## tetragonal Ni₉TiSb₂ in P4/mmm
r²SCAN results
resistivity times mean free path along worst axis: 33.7 ×10⁻¹⁶ Ω m²

## tetragonal Sn₂Zn₂Ca in P4/nmm
r²SCAN results
resistivity times mean free path along worst axis: 141 ×10⁻¹⁶ Ω m²

## monoclinic Mo₂V₅ in C2/m
r²SCAN results
resistivity times mean free path along worst axis: 8.10 ×10⁻¹⁶ Ω m²

## orthorhombic In₁₁Ir₆La₅ in Cmmm
r²SCAN results
resistivity times mean free path along worst axis: 109 ×10⁻¹⁶ Ω m²

## hexagonal Ni₃Mn in P6₃/mmc
r²SCAN results
resistivity times mean free path along worst axis: 10.1 ×10⁻¹⁶ Ω m²
spin polarisation of current: 55 %

## Ag3Au12Sb in P4/mmm
r²SCAN results
resistivity times mean free path along worst axis: 15.9 ×10⁻¹⁶ Ω m²

## La2CoP in Amm2
r²SCAN results
resistivity times mean free path along worst axis: 85.7 ×10⁻¹⁶ Ω m²
spin polarisation of current: -10 %

## MgPt7Si2 in I4/mmm
r²SCAN results
resistivity times mean free path along worst axis: 16.5 ×10⁻¹⁶ Ω m²

## La2Pt3GaAl4 in P-4m2
r²SCAN results
resistivity times mean free path along worst axis: 37.6 ×10⁻¹⁶ Ω m²

## hexagonal RuMn₃Zr₂ in P6₃/mmc
r²SCAN results
resistivity times mean free path along worst axis: 24.6 ×10⁻¹⁶ Ω m²

## monoclinic Au₃Ba₄ in C2/m
r²SCAN results
resistivity times mean free path along worst axis: 47.8 ×10⁻¹⁶ Ω m²

## orthorhombic In₂Ni₂Ca₃ in Pbcm
r²SCAN results
resistivity times mean free path along worst axis: 58.4 ×10⁻¹⁶ Ω m²

## hollandite Ru₄KO₈
r²SCAN results
resistivity times mean free path along worst axis: 529 ×10⁻¹⁶ Ω m²

## tetragonal FeMn₂ in I4/mmm
r²SCAN results
resistivity times mean free path along worst axis: 13.5 ×10⁻¹⁶ Ω m²

## orthorhombic CoFe₁₄Si in Cmmm
r²SCAN results
resistivity times mean free path along worst axis: 14.1 ×10⁻¹⁶ Ω m²
spin polarisation of current: 64 %

## orthorhombic RuYB₄ in Pbam
r²SCAN results
resistivity times mean free path along worst axis: 35.4 ×10⁻¹⁶ Ω m²